Calculated properties

| Formula | Space group | System | Method | Remark | Result |
|---|---|---|---|---|---|
| FeRuRh2 | I4/mmm | - | r²SCAN | - | ΔEf -0.02 eV per atom |
| tetragonal ZnBeSi₂N₄ | I4̄ | nickel atom occupying a zinc lattice site (Ni_Zn), at the allowed chemical potentials that minimize its formation energy | r2SCAN with HSE06 band edges | - | formation energy E_f of the defect with charge +1 for a Fermi level at the top of the valence band 0.09 eV; formation energy E_f of the defect with charge 0 for a Fermi level at the top of the valence band 1.69 eV; formation energy E_f of the defect with charge -1 for a Fermi level at the top of the valence band 5.33 eV; formation energy E_f of the defect with charge -2 for a Fermi level at the top of the valence band 10.19 eV |
| (100) tetragonal ScPd₅Ag₂ surface | I4/mmm | 6.0 Å thick film | HSE | doubtful | near-Fermi-level density of states (DOS, window half-width ≈ 0.2 eV) 0.275 states/eV per atom |
| rhombohedral Y₄In₃ | R3̄ | - | r²SCAN | - | Y 4d PDOS per atom integrated over occupied states 2.0; centroid of the occupied Y 4d PDOS (EF = 0) -1.59 eV; In 5s PDOS per atom integrated over occupied states 1.2; centroid of the occupied In 5s PDOS (EF = 0) -5.68 eV; In 5p PDOS per atom integrated over occupied states 2.4; centroid of the occupied In 5p PDOS (EF = 0) -1.77 eV |
| cubic KBr (110) on top of tetragonal Ga₂AsP (100) [zincblende (110)] | - | - | r2SCAN+rVV10 | - | work of separation 0.26 J m-2; minimum interfacial distance 2.57 Å; interface dipole barrier -1.09 eV |
| monoclinic CuCd(SeO₃)₂ | P2₁/c | - | LDA | - | ΔEf -1.06 eV per atom |
| KRhSnO4 | Imma | - | r²SCAN | - | energy offset between the first and second valence bands 0.03 eV |
| hexagonal TlV₃O₆(SeO₃)₂ | P6₃ | - | r²SCAN | signs depend on the cell's orientation | piezoelectric stress coefficient e14 0.08 C/m²; piezoelectric stress coefficient e15 -0.05 C/m²; piezoelectric stress coefficient e31 -0.16 C/m²; piezoelectric stress coefficient e33 -0.24 C/m² |
| monoclinic Sc₂Zr₄In₃N₃ | C2/c | - | r²SCAN | - | ΔEf -1.28 eV per atom |
| monoclinic Sr₄Pt₂Zn₃ | C2/m | - | r²SCAN | - | resistivity–mean free path product along the worst axis 37.3 ×10⁻¹⁶ Ω m² |
| tetragonal NbW₇ | P4/mmm | - | r²SCAN | - | modulus of rigidity 145 GPa; modulus of elasticity 376 GPa; Poisson's ratio ν 0.29; theoretical density 17.8 g/cm³; bulk modulus under hydrostatic loading 300 GPa; universal elastic anisotropy (AU) 0.06 |
| Ca3Sb2Te2S4 | R-3m | - | HSE | - | clamped-ion dielectric permittivity ε(∞) 9.28; refractive index 3.05; birefringence magnitude 0.710; sub-bandgap reflectance 0.256; αel 50.6 Å³ per formula unit |